First-principles data

tetragonal WO₃ in P4/ncc
functional: HSE06
ε_inf: 5.26
refractive index: 2.29
double refraction: 0.386
sub-bandgap reflectance: 0.154
high-frequency polarizability α∞: 7.58 Å³ per formula unit
observed: WO3 (P21/c): electronic permittivity = 5 (300 K), refractive index = 2.5 (single crystal, 298 K, mean of principal indices, modified Chaulnes method), size of the birefringence = 0.42 (single crystal, 298 K, maximum birefringence, modified Chaulnes method)

NaYb(CO₃)F₂ in Pnma
functional: r²SCAN
me* (DOS): 21 m_e
Nc at room temperature: 2.5e+21 per cm³
energy difference from the first conduction band to the next with the same spin: 0.00 eV
hole effective mass mh*: 14 m_e
valence-band density-of-states effective mass: 14 m_e
300 K effective density of valence-band states NV: 1.3e+21 per cm³

Bi(SO₄)(OH) in P2₁/c
functional: r²SCAN
formation enthalpy: -1.41 eV per atom

Ca₂Pd₂Sn in C2/c
functional: r²SCAN
electron-phonon resistivity at room temperature along the direction of highest conductivity: 23.91 micro-ohm cm